Simulation summary

Compound	Symmetry	Theory	Interband imaginary permittivity ε″ at 0.5 eV	Interband imaginary permittivity ε″ at 0.75 eV	Interband imaginary permittivity ε″ at 1 eV	Interband imaginary permittivity ε″ at 1.25 eV	Interband imaginary permittivity ε″ at 1.5 eV	Interband imaginary permittivity ε″ at 2 eV
Ir₂SmSi₂	P4/nmm, No. 129	DFT-r2SCAN	40	32	36	27	18	15